{"formula": "Bi1 O2 Sm2", "sg": "I4/mmm, no. 139", "xc": "r2SCAN meta-GGA", "conventional cell volume (Z = 2) [Å³]": 214.9}
{"formula": "Ca1 Ga2 Pt1 Sn1", "sg": "Fmm2, no. 42", "xc": "PET-OMat-S (machine-learned potential)", "conventional cell volume [Å³]": 439.2, "number of atoms in the cell": 20}
{"formula": "Br6 Cu1 U1", "sg": "C2, no. 5", "xc": "r²SCAN+U+rVV10", "conventional cell volume [Å³]": 496.2, "number of atoms in the cell": 16}
{"formula": "Ga15 Mn1 O48 Y16", "sg": "P1, no. 1", "xc": "r²SCANh", "conventional cell volume (Z = 1) [Å³]": 883.2}
{"formula": "B5 C1 Sm1", "sg": "P4mm, no. 99", "xc": "DFT (PBEsol)", "conventional cell volume (Z = 1) [Å³]": 66.39}
{"formula": "O4 Ru1 Ta1", "sg": "P21/c, no. 14", "xc": "DFT (PBEsol)", "conventional cell volume (Z = 2) [Å³]": 120.7}
{"formula": "Cu2MgSiSe4", "sg": "I-42m", "xc": "r²SCAN+rVV10", "conventional cell volume [Å³]": 346.6, "number of atoms in the cell": 16}
{"formula": "Cd4 S1 Se2 Te1", "sg": "Cm, no. 8", "xc": "DFT (PBE)", "conventional cell volume [Å³]": 480.5, "number of formula units Z": 2, "volume per atom [Å³]": 30.03}
{"formula": "ordered InTe0.5Se0.5", "sg": "R3m, no. 160", "xc": "PBE+D3(BJ)", "conventional cell volume (hexagonal axes, 12 atoms) [Å³]": 383.7, "volume per atom [Å³]": 31.97}
{"formula": "La2NiRuO6", "sg": "P21/c", "xc": "r²SCAN+U", "conventional cell volume [Å³]": 246.4, "number of formula units Z": 2}
{"formula": "orthorhombic LaInO3", "sg": "Pnma", "xc": "r2SCAN meta-GGA", "conventional cell volume [Å³]": 281.6, "number of formula units Z": 4}
{"formula": "Re1 S2 Te2 Zr1", "sg": "P-6m2, no. 187", "xc": "optB88-vdW", "conventional cell volume (6 atoms) [Å³]": 142.7}
{"formula": "Al1 Pt1 Sr1", "sg": "P213, no. 198", "xc": "DFT (PBEsol)", "conventional cell volume (Z = 4) [Å³]": 297.2}
{"formula": "Ga2 In3 P4 Sb1", "sg": "R3m, no. 160", "xc": "optB88-vdW", "conventional cell volume (hexagonal axes) [Å³]": 776.4, "number of formula units Z": 3}
{"formula": "praseodymium scandate (PrScO3)", "sg": "Pnma, no. 62", "xc": "r²SCAN+rVV10", "conventional cell volume [Å³]": 260.4, "number of atoms in the cell": 20, "volume per atom [Å³]": 13.02}
{"formula": "Mn3FeAl2B4", "sg": "Cm", "xc": "DFT (PBEsol)", "conventional cell volume (Z = 2) [Å³]": 179.5}
{"formula": "Cl4 I1 In5", "sg": "C2/m, no. 12", "xc": "r²SCAN+rVV10", "conventional cell volume [Å³]": 610.4, "number of formula units Z": 2}
{"formula": "Br2 Ca1 O2 Pb2", "sg": "C2/m, no. 12", "xc": "r2SCAN meta-GGA", "conventional cell volume (Z = 2) [Å³]": 347.8}
{"formula": "low quartz (silica)", "xc": "PET-OMAD-S (machine-learned potential)", "conventional cell volume (Z = 3) [Å³]": 116.0, "volume per atom [Å³]": 12.89}
{"formula": "As1 Ga2 In1 Sb2", "sg": "P3m1, no. 156", "xc": "PET-MAD-S 1.6 (machine-learned potential)", "conventional cell volume [Å³]": 172.4, "number of atoms in the cell": 6, "volume per atom [Å³]": 28.73}
{"formula": "C26H10F2N4S2", "sg": "P-1, no. 2", "xc": "r²SCAN+D3(BJ)", "remark": "doubtful: the cell isn't fully relaxed", "conventional cell volume [Å³]": 484.2, "number of formula units Z": 1, "volume per atom [Å³]": 11.01}
{"formula": "Cr2 O7 Ti2", "sg": "Pc, no. 7", "xc": "r²SCAN+U", "conventional cell volume (44 atoms) [Å³]": 451.0, "volume per atom [Å³]": 10.25}
{"formula": "CdRuNi2C", "sg": "P4/mmm", "xc": "r2SCAN meta-GGA", "conventional cell volume (Z = 1) [Å³]": 60.02}
{"formula": "Al1 Ge1 In3 Li1 Sb3", "sg": "P1, no. 1", "xc": "r2SCAN meta-GGA", "conventional cell volume [Å³]": 263.4, "number of atoms in the cell": 9}
{"formula": "CsLu7S11", "sg": "Cmce", "xc": "DFT-LDA", "conventional cell volume [Å³]": 3574, "number of formula units Z": 8, "volume per atom [Å³]": 23.51}
{"formula": "As1 S3 Te3 Y8", "sg": "R-3m, no. 166", "xc": "r²SCAN+rVV10", "conventional cell volume (hexagonal axes) [Å³]": 1169, "number of atoms in the cell": 45, "volume per atom [Å³]": 25.98}
{"formula": "Cd1 Cu1 O1 S1", "sg": "P4/nmm, no. 129", "xc": "DFT (PBEsol)", "conventional cell volume (Z = 2) [Å³]": 126.3}
{"formula": "AuCu3-type YIn3", "xc": "r2SCAN meta-GGA", "conventional cell volume (Z = 1) [Å³]": 98.44}
{"formula": "B2 cobalt aluminide", "sg": "Pm-3m, no. 221", "xc": "DFT (PBE)", "conventional cell volume (2 atoms) [Å³]": 23.18}
{"formula": "Co1 Ni2 Pd3 Ti6", "sg": "Cmmm, no. 65", "xc": "DFT (PBEsol)", "conventional cell volume (24 atoms) [Å³]": 333.8}
{"formula": "Cl12 Cs2 Mn3 Y1", "sg": "R-3m, no. 166", "xc": "r²SCAN+U+rVV10", "conventional cell volume (hexagonal axes) [Å³]": 1649, "number of formula units Z": 3}
{"formula": "C1 Si5", "sg": "P2/m, no. 10", "xc": "r2SCAN meta-GGA", "conventional cell volume [Å³]": 198.5, "number of formula units Z": 2, "volume per atom [Å³]": 16.54}